Zr6VTe2 in P-62m, #189 | r²SCAN | bulk modulus 108 GPa
RePt2 in P-3m1, #164 | LDA | magnetic moment per atom 0.00 μ_B/atom
AuAg4In in P3m1, #156 | PBEsol (remark: without LO-TO splitting) | highest phonon wavenumber at q = 0 (without LO–TO splitting) 173 1/cm
CdGa4Bi4O in R3m | PBEsol | lowest q = 0 optical phonon frequency ν_opt (minus sign if imaginary) -45.81 1/cm